Computed values

formula; space group; case; theory; power reflection coefficient at 633 nm [%]; localized surface plasmon resonance quality factor −ε_1/ε_2 at 633 nm; color coordinate L*; a*; CIE 1976 colour parameter b*; C*
Ni3PS4; C2; wavelength: 633, thickness: 200; DFT (r2SCAN); 36; 0.00; 66; 2; -2; 2
TaMo2C; I4/mmm; wavelength: 633, thickness: 10; DFT (r2SCAN); 53; 0.00; 77; 1; 4; 4